DFT results

When kesterite Ag2ZnGeS4 (I-4) (T/K = 300) is calculated with DFT-r2SCAN, the frequency below which heat is carried in 100 nm grains (50%) is 39 cm-1 and the frequency below which heat is carried in 100 nm grains (90%) is 115 cm-1.

We ran DFT-r2SCAN on TlPTeO5 (P-1) (T/K = 300) and found that its frequency below which heat is carried in 100 nm grains (50%) is 81 cm-1 and its frequency below which heat is carried in 100 nm grains (90%) is 408 cm-1.

We ran DFT-r2SCAN on rhodium(III) sulfide (Rh2S3) (R-3c) (T/K = 300) and found that its frequency below which heat is carried in 100 nm grains (50%) is 105 cm-1 and its frequency below which heat is carried in 100 nm grains (90%) is 171 cm-1.

We ran DFT-r2SCAN on BeGeN2 (Pna2_1) (T/K = 600) and found that its frequency below which heat is carried in 100 nm grains (50%) is 144 cm-1 and its frequency below which heat is carried in 100 nm grains (90%) is 317 cm-1.

When CuZrTiO5 (P212121) (at 600 K) is calculated with DFT-r2SCAN, the frequency below which heat is carried in 100 nm grains (50%) is 76 cm-1 and the frequency below which heat is carried in 100 nm grains (90%) is 455 cm-1.

When half-Heusler YAuSn (F-43m) (T/K = 300) is calculated with DFT-r2SCAN, the frequency below which heat is carried in 100 nm grains (50%) is 57 cm-1 and the frequency below which heat is carried in 100 nm grains (90%) is 125 cm-1.

We ran r2SCAN+rVV10 on ZnGa2TeSe3 (P1) (T/K = 600) and found that its frequency below which heat is carried in 100 nm grains (50%) is 45 cm-1 and its frequency below which heat is carried in 100 nm grains (90%) is 82 cm-1.

When Sc4N2S3 (C2/m) (at 300 K) is calculated with DFT-r2SCAN, the frequency below which heat is carried in 100 nm grains (50%) is 116 cm-1 and the frequency below which heat is carried in 100 nm grains (90%) is 265 cm-1.

We ran DFT-r2SCAN on double perovskite Ba2ErRuO6 (T/K = 300) and found that its frequency below which heat is carried in 100 nm grains (50%) is 126 cm-1 and its frequency below which heat is carried in 100 nm grains (90%) is 219 cm-1.

We ran DFT-r2SCAN on Zn4MnSe5 (R3m) (T/K = 300) and found that its frequency below which heat is carried in 100 nm grains (50%) is 62 cm-1 and its frequency below which heat is carried in 100 nm grains (90%) is 123 cm-1.

We ran DFT-r2SCAN on ZnBeSi2N4 (I-4) (T/K = 300) and found that its frequency below which heat is carried in 100 nm grains (50%) is 157 cm-1 and its frequency below which heat is carried in 100 nm grains (90%) is 438 cm-1.

When Rb2GeSi3O9 (P6_3/m) (T/K = 300) is calculated with DFT-r2SCAN, the frequency below which heat is carried in 100 nm grains (50%) is 94 cm-1 and the frequency below which heat is carried in 100 nm grains (90%) is 333 cm-1.

We ran DFT-r2SCAN on strontium metavanadate (SrV2O6) (Pnma) (T/K = 300) and found that its frequency below which heat is carried in 100 nm grains (50%) is 86 cm-1 and its frequency below which heat is carried in 100 nm grains (90%) is 508 cm-1.

When SrGaH5 (Pnma) (T/K = 300) is calculated with DFT-r2SCAN, the frequency below which heat is carried in 100 nm grains (50%) is 61 cm-1.

We ran DFT-r2SCAN on CaMg2Al2N4 (Cm) (T/K = 600) and found that its frequency below which heat is carried in 100 nm grains (50%) is 141 cm-1 and its frequency below which heat is carried in 100 nm grains (90%) is 435 cm-1.

When MgPSeS2 (C2/m) (T/K = 300) is calculated with r2SCAN+rVV10, the frequency below which heat is carried in 100 nm grains (50%) is 58 cm-1 and the frequency below which heat is carried in 100 nm grains (90%) is 132 cm-1.

We ran DFT-r2SCAN on Ta2Ir2InSb (I-42d) (T/K = 600) and found that its frequency below which heat is carried in 100 nm grains (50%) is 81 cm-1 and its frequency below which heat is carried in 100 nm grains (90%) is 138 cm-1.

We ran DFT-r2SCAN on delafossite LuAgO2 (R-3m) (T/K = 600) and found that its frequency below which heat is carried in 100 nm grains (50%) is 92 cm-1 and its frequency below which heat is carried in 100 nm grains (90%) is 349 cm-1.

We ran DFT-r2SCAN on AgPtIrO6 (P-31c) (T/K = 600) and found that its frequency below which heat is carried in 100 nm grains (50%) is 70 cm-1 and its frequency below which heat is carried in 100 nm grains (90%) is 157 cm-1.

When CaPdVO5 (P-1) (at 300 K) is calculated with DFT-r2SCAN, the frequency below which heat is carried in 100 nm grains (50%) is 79 cm-1 and the frequency below which heat is carried in 100 nm grains (90%) is 441 cm-1.

We ran r2SCAN+rVV10 on V3WSe8 (Cm) (T/K = 300) and found that its frequency below which heat is carried in 100 nm grains (50%) is 71 cm-1 and its frequency below which heat is carried in 100 nm grains (90%) is 121 cm-1.

When Ba2MnScTe5 (Cmc2_1) (T/K = 300) is calculated with r2SCAN+rVV10, the frequency below which heat is carried in 100 nm grains (50%) is 32 cm-1 and the frequency below which heat is carried in 100 nm grains (90%) is 85 cm-1.

When Ca2GaRuO6 (P2_1/c) (T/K = 600) is calculated with DFT-r2SCAN, the frequency below which heat is carried in 100 nm grains (50%) is 96 cm-1 and the frequency below which heat is carried in 100 nm grains (90%) is 240 cm-1.

When Tl2Mn2O7 (Fd-3m) (at 600 K) is calculated with r2SCAN+U, the frequency below which heat is carried in 100 nm grains (50%) is 92 cm-1 and the frequency below which heat is carried in 100 nm grains (90%) is 475 cm-1.